Calculated properties

formula  space group  system  theory  remark  ΔEf [eV]
monoclinic AlNbO4  C2/m  neutral Nb vacancy, Nb-rich  r2SCAN  -  13.10
Ag5PS4Cl2  Cm  neutral silver self-interstitial, 36-atom simulation cell, with respect to the elemental phases  r2SCAN  -  1.84
La3Si2N3O4  I-4m2  neutral N vacancy (site 1 of 2), 48-atom cell, from the pure elements  WC  doubtful: it includes the strain energy of another functional's geometry  3.53
Si2C  I-4m2  neutral Si vacancy (next to 4 C), 54-atom cell, Si-rich  AM05  doubtful: it includes the strain energy of another functional's geometry  3.27
Ba2Pd6AuB  R-3m  neutral vacant boron site, 40-atom simulation cell, with respect to the elemental phases  mBEEF  doubtful: it includes the strain energy of another functional's geometry  1.95
Hf3TaSe8  -  neutral tantalum-on-hafnium antisite defect (site 2 of 2) in a sheet, 36-atom simulation cell, with respect to the elemental phases  PET-MAD-S 1.6 (machine-learned potential)  -  2.20
Sr5Ga5Bi  P-6m2  neutral vacant strontium site (5-fold site), 33-atom simulation cell, with respect to the elemental phases  SG4  doubtful: it includes the strain energy of another functional's geometry  1.68
ZrOsP  P-62m  neutral vacant phosphorus site, 1a position, fractional coordinates 0, 0, 0, phosphorus-rich environment  r2SCAN  -  1.59
ordered Sn0.5GeSi1.5N4  Imm2  neutral vacant silicon site (4-fold site), 28-atom simulation cell, with respect to the elemental phases  r2SCAN+rVV10  doubtful: it includes the strain energy of another functional's geometry  8.52
CoPt5  Amm2  neutral vacant platinum site (site 1 of 5), Co-rich case, periodic cell with 36 atoms  r2SCAN  -  0.95
Sc6PTe3Se2  C2/m  neutral Te vacancy (site 1 of 2), 36-atom cell, from the pure elements  PBEsol  -  3.34
ordered TiMoS2.5Se1.5  P3m1  neutral vacant selenium site (site 1 of 3), 36-atom simulation cell, with respect to the elemental phases  rev-vdW-DF2  -  2.99